DFT results

BaMgC₂O₆ (R3̄) (cell parameters taken from SrMgC₂O₆) was studied in DFT-r2SCAN, where its lowest optical phonon frequency at Γ (imaginary shown as negative) equals 60.22 cm-1, its average high-frequency dielectric constant equals 2.750, its orientationally averaged refractive index in the long-wavelength limit equals 1.658 and its optical birefringence (extraordinary minus ordinary) equals -0.175. In experiments on unstrained BaMgC2O6 (norsethite), the refractive index is 1.519 (at 589 nm, along c).

Within DFT-PBEsol, CaZn₃SeTe₃ (R3m) is found to have a lowest optical phonon frequency at Γ (imaginary shown as negative) of 18.03 cm-1.

Within DFT-PBEsol, Mg2NiAg (Fm-3m) is found to have a lowest optical phonon frequency at Γ (imaginary shown as negative) of 105.6 cm-1, an electron-phonon coupling constant λ of 0.221 and an electron mean free path at 300 K of 18.18 nm.

Within DFT (LDA), CsRbSn₂O₃ (R3̄m) is found to have a lowest optical phonon frequency at Γ (imaginary shown as negative) of -42.61 cm-1.

Y₂Cu₃Ga (Cm) was studied in DFT-PBEsol, where its lowest optical phonon frequency at Γ (imaginary shown as negative) equals 87.37 cm-1, its electron-phonon coupling constant λ equals 0.511 and its electron mean free path at 300 K equals 3.941 nm.

Te (P41) was studied in DFT (LDA), where its lowest optical phonon frequency at Γ (imaginary shown as negative) equals 36.36 cm-1.

Within SevenNet-l3i5+D3(BJ) (machine-learned potential), Sc₄Se₃SCl₄ (Fmm2) (+1% equibiaxial strain in (001)) is found to have a lowest optical phonon frequency at Γ (imaginary shown as negative) of 71.10 cm-1.

Within DFT-PBEsol, MoCu₆Zn (P4/mmm) is found to have a lowest optical phonon frequency at Γ (imaginary shown as negative) of 126.6 cm-1.

Within PET-MAD-S 1.6 (machine-learned potential), Rh₂CuAl₃ (P3m1) is found to have a lowest optical phonon frequency at Γ (imaginary shown as negative) of 71.68 cm-1.

TiMo₃S₅Te₃ (P3m1) was studied in rVV10, where its lowest optical phonon frequency at Γ (imaginary shown as negative) equals 16.03 cm-1.

Within PET-OMat-S (machine-learned potential), Mg₄TeSe₃ (Pm3̄m) (-2% equibiaxial strain in (111)) is found to have a lowest optical phonon frequency at Γ (imaginary shown as negative) of 50.25 cm-1.

Ba₂CN₂BrI (Cm) (at a pressure of 1.5 GPa) was studied in DFT-r2SCAN, where its lowest optical phonon frequency at Γ (imaginary shown as negative) equals 58.72 cm-1, its average high-frequency dielectric constant equals 3.439 and its orientationally averaged refractive index in the long-wavelength limit equals 1.854.